Pd5In2Cu in I4/mmm; SevenNet-0 (machine-learned potential); heat of formation: -0.4 eV atom⁻¹
ordered Al2In0.5Ga0.5NAs2 in Cm; DFT-r2SCAN; heat of formation: -0.4 eV atom⁻¹
YHBrI in P-3m1; DFT-r2SCAN (remark: doubtful: it includes the strain energy of another functional's geometry); heat of formation: -1.7 eV atom⁻¹
Ba6In2N in Fm-3m; DFT-r2SCAN; heat of formation: -0.5 eV atom⁻¹
CuB2O4 in C2/c; DFT (LDA) (remark: not the ground state; doubtful: it includes the strain energy of another functional's geometry); heat of formation: -2.1 eV atom⁻¹
UPdSb in P63/mmc; DFT-PBEsol; heat of formation: -0.4 eV atom⁻¹
Fr3AgF4 in Immm; DFT-r2SCAN; heat of formation: -2.3 eV atom⁻¹
LuIr3B2 in P6/mmm; DFT-r2SCAN; heat of formation: -0.7 eV atom⁻¹